First-principles data

| compound | space group | method | result | experiment |
|---|---|---|---|---|
| Sr3Ca5 | #65 | r2SCAN | magnetisation 0.022 T; spin polarisation at Fermi level -7 % | - |
| LaAgPt2Zn2 | Cccm | LDA | density of states within about 0.4 eV of the Fermi level 0.449 states/eV per atom | - |
| In3SnGe2Sb3 | #146 | vdW-DF3-opt1 | density of states within about 0.4 eV of the Fermi level 0.381 states/eV per atom; energy of mixing from InSnSb and InGeSb in the P3m1 structure 6.693 meV/atom | - |
| Y2OS2 | #14 | r²SCAN with HSE06 band edges | p type limit above valence band 0.18 eV; n type limit below conduction band -0.15 eV | - |
| La8Ir3PdAu4 | #166 | r2SCAN | elastic constant (C11) 98.7 GPa; elastic constant (C12) 46.2 GPa; elastic constant (C13) 52.1 GPa; elastic constant (C33) 84.7 GPa; elastic constant (C44) 32.4 GPa; elastic constant (C14) -11.0 GPa | - |
| P212121 KAs(001) on P42/mnm FeF2(110), fit 3 | - | r²SCAN+rVV10 with HSE06 band edges | valence offset (film less substrate) 1.45 eV; conduction offset (film less substrate) -0.917 eV | - |
| FeSbO4 | #109 | HSE06 | lattice constant a 6.543 Å; lattice constant c 6.163 Å; density 6.082 g/cm³; mean distance to the nearest neighbour 1.970 Å; shortest distance from Fe to its first shell of neighbours 1.983 Å; longest distance from Fe to its first shell of neighbours 2.076 Å | FeSbO4 (rutile, P42/mnm): density 6 g/cm³ (powder) |
| Th2Au2Hg(201) surface | #127 | BEEF-vdW, on RPBE's structures | adsorption energy of H by BEEF-vdW -0.62 eV; adsorption energy of CO by BEEF-vdW -1.81 eV; adsorption energy of H less that of CO by BEEF-vdW 1.19 eV | - |